formula  space group  functional  result
TlKSiS3  C2/m  r²SCAN+rVV10  m*_DOS (electrons) 1.4 m₀; CB effective density of states at 300 K 4.2e+19 per cm³; gap to the next-higher conduction band 1.03 eV; valence-band hole effective mass 1.0 m₀; hole DOS mass m_dh 2.2 m₀; N_v at 300 K 8.2e+19 per cm³
MnMgTeO6  P-31c  r²SCAN+U  m*_DOS (electrons) 4.9 m₀; CB effective density of states at 300 K 2.7e+20 per cm³; energy difference from the first conduction band to the next with the same spin 0.00 eV; valence-band hole effective mass 3.7 m₀; hole DOS mass m_dh 4.6 m₀; N_v at 300 K 2.5e+20 per cm³
Ca2Fe2O5  Ima2  r²SCAN+U  m*_DOS (electrons) 12 m₀; CB effective density of states at 300 K 1.1e+21 per cm³; energy difference from the first conduction band to the next with the same spin 0.00 eV; valence-band hole effective mass 0.73 m₀; hole DOS mass m_dh 2.0 m₀; N_v at 300 K 6.9e+19 per cm³
LaKFr2I6  Fm-3m  r²SCAN+rVV10  m*_DOS (electrons) 23 m₀; CB effective density of states at 300 K 2.7e+21 per cm³; gap to the next-higher conduction band 0.04 eV; valence-band hole effective mass 1.7 m₀; hole DOS mass m_dh 6.5 m₀; N_v at 300 K 4.2e+20 per cm³
AcHF4  Cmcm  DFT (r2SCAN)  m*_DOS (electrons) 0.58 m₀; CB effective density of states at 300 K 1.1e+19 per cm³; gap to the next-higher conduction band 1.37 eV; valence-band hole effective mass 6.1 m₀; hole DOS mass m_dh 9.4 m₀; N_v at 300 K 7.2e+20 per cm³
CuLaBaO4  I4mm  DFT (r2SCAN)  m*_DOS (electrons) 2.9 m₀; CB effective density of states at 300 K 1.3e+20 per cm³; energy difference from the first conduction band to the next with the same spin 0.20 eV; valence-band hole effective mass 0.48 m₀; hole DOS mass m_dh 1.8 m₀; N_v at 300 K 6.1e+19 per cm³
C7H8BBrO3  P-1  r²SCAN+rVV10  m*_DOS (electrons) 7.4 m₀; CB effective density of states at 300 K 5e+20 per cm³; gap to the next-higher conduction band 0.08 eV; valence-band hole effective mass 6.2 m₀; hole DOS mass m_dh 8.2 m₀; N_v at 300 K 5.9e+20 per cm³
LaTaO6Te  P-1  DFT (r2SCAN)  m*_DOS (electrons) 8.9 m₀; CB effective density of states at 300 K 6.6e+20 per cm³; gap to the next-higher conduction band 0.07 eV; valence-band hole effective mass 9.0 m₀; hole DOS mass m_dh 12 m₀; N_v at 300 K 1.1e+21 per cm³
NaGe3P3  Pmc21  DFT (r2SCAN)  m*_DOS (electrons) 0.40 m₀; CB effective density of states at 300 K 6.5e+18 per cm³; gap to the next-higher conduction band 0.58 eV; valence-band hole effective mass 0.94 m₀; hole DOS mass m_dh 2.2 m₀; N_v at 300 K 8.1e+19 per cm³
C8H12F6N4O6S2Zn  P-1  r²SCAN+rVV10  m*_DOS (electrons) 11 m₀; CB effective density of states at 300 K 9.3e+20 per cm³; gap to the next-higher conduction band 0.09 eV; valence-band hole effective mass 23 m₀; hole DOS mass m_dh 11 m₀; N_v at 300 K 9.1e+20 per cm³
Sr7NbSi2N9  P21/m  DFT (r2SCAN)  m*_DOS (electrons) 0.89 m₀; CB effective density of states at 300 K 2.1e+19 per cm³; gap to the next-higher conduction band 0.25 eV; valence-band hole effective mass 1.0 m₀; hole DOS mass m_dh 1.5 m₀; N_v at 300 K 4.7e+19 per cm³
C8H6S2  P21/c  r²SCAN+rVV10  m*_DOS (electrons) 7.5 m₀; CB effective density of states at 300 K 5.2e+20 per cm³; gap to the next-higher conduction band 0.00 eV; valence-band hole effective mass 4.2 m₀; hole DOS mass m_dh 4.2 m₀; N_v at 300 K 2.1e+20 per cm³
RhIn2K3O6  C2/m  DFT (r2SCAN)  m*_DOS (electrons) 0.43 m₀; CB effective density of states at 300 K 7e+18 per cm³; gap to the next-higher conduction band 0.51 eV; valence-band hole effective mass 6.8 m₀; hole DOS mass m_dh 9.7 m₀; N_v at 300 K 7.6e+20 per cm³
NpTl3K2O6  C2/m  DFT (r2SCAN)  m*_DOS (electrons) 38 m₀; CB effective density of states at 300 K 5.9e+21 per cm³; gap to the next-higher conduction band 0.65 eV; valence-band hole effective mass 1.1 m₀; hole DOS mass m_dh 1.1 m₀; N_v at 300 K 3e+19 per cm³
WEr2O6  P2/c  DFT (r2SCAN)  m*_DOS (electrons) 8.2 m₀; CB effective density of states at 300 K 5.9e+20 per cm³; gap to the next-higher conduction band 0.00 eV; valence-band hole effective mass 5.1 m₀; hole DOS mass m_dh 9.1 m₀; N_v at 300 K 6.9e+20 per cm³
V5Li4O10  P1  r²SCAN+U  m*_DOS (electrons) 12 m₀; CB effective density of states at 300 K 1.1e+21 per cm³; energy difference from the first conduction band to the next with the same spin 0.09 eV; hole DOS mass m_dh 22 m₀; N_v at 300 K 2.7e+21 per cm³; energy offset ΔE to the next same-spin valence band 0.01 eV